First-principles data

| Crystal | Space group | System | Theory | Remark | Result |
|---|---|---|---|---|---|
| NbMg2LaN4 | Pmn21, No. 31 | at a temperature of 600 K | r2SCAN | - | median speed of the phonons responsible for heat conduction along the hardest heat-flow direction 2.1 km/s; τ_median of heat carriers along the axis of smallest κ 13 ps |
| monobasic calcium phosphate | P-1, No. 2 | - | r2SCAN | - | closest H–O contact distance 0.98 Å; closest P–O contact distance 1.50 Å; closest Ca–O contact distance 2.37 Å |
| AlAu2Ca2 | C2/c, No. 15 | - | r2SCAN | - | formation energy from the elements -0.74 eV atom⁻¹ |
| In2Mg3Se6 | R3, No. 146 | - | strained cells' stresses (r2SCAN+rVV10) | - | P-wave modulus M as provided to AMSET 55 GPa |
| TmHO | F-43m, No. 216 | - | r2SCAN | 4f moments left out | net magnetization 0.00 Bohr magnetons per atom |
| Ga4Se3S | Pmc21 | sheet, 2 layers | HSE06+D3 | - | cleavage energy 0.20 J/m^2 |
| Nb2Se(100)/Se(10-10) interface | - | - | r2SCAN+rVV10 | - | shortest nearest-neighbour distance across the interface 2.51 Å; interface dipole barrier -0.94 eV |
| PtZrP | P-6m2, No. 187 | - | r2SCAN | - | imaginary part of the interband dielectric function at 0.5 eV 5.5; imaginary part of the interband dielectric function at 0.75 eV 5.7; imaginary part of the interband dielectric function at 1 eV 7.6; imaginary part of the interband dielectric function at 1.25 eV 11; imaginary part of the interband dielectric function at 1.5 eV 11; imaginary part of the interband dielectric function at 2 eV 18 |
| Ga4PdLa5 | P4/mmm, No. 123 | - | r2SCAN | - | wavelength of the reflectance dip 580 nm; reflectivity at the dip wavelength 58 % |
| half-Heusler ZrFeTe | - | - | r2SCAN | - | wavenumber ν̃ of the most intense IR line 237 cm-1; maximum IR mode intensity 2579 km/mol; total infrared absorption intensity 2785 km/mol; highest polar LO phonon frequency 318 cm-1 |
| In5NP4 | Imm2, No. 44 | - | r2SCAN | - | formation energy from the elements -0.25 eV atom⁻¹ |
| CuGdOS | P4/nmm, No. 129 | - | r2SCAN | - | net magnetization 0.00 Bohr magnetons per atom |
| CaSr3Sb2O9 | P21/c, No. 14 | - | r2SCAN | - | formation energy from the elements -2.58 eV atom⁻¹ |
| Rb3Au7 | Cmmm | - | HSE06+SOC | - | intrinsic Seebeck coefficient along the a axis at 300 K -5 μV/K; intrinsic Seebeck coefficient along the a axis at 600 K -12 μV/K; intrinsic Seebeck coefficient along the a axis at 900 K -17 μV/K; undoped b-axis Seebeck coefficient at 300 K 7 μV/K; undoped b-axis Seebeck coefficient at 600 K 16 μV/K; undoped b-axis Seebeck coefficient at 900 K 25 μV/K |
| Pt3Ag2O8 | C2/m, No. 12 | - | r2SCAN | - | elastic tensor component C11 115 GPa; elastic tensor component C12 78.8 GPa; elastic tensor component C13 88.1 GPa; elastic tensor component C22 256 GPa; elastic tensor component C23 93.8 GPa; elastic tensor component C33 198 GPa |
| Al3InN3Sb | Cm, No. 8 | - | r2SCAN-L | - | average DOS within approximately ±0.2 eV of the Fermi level 0.230 states/eV per atom |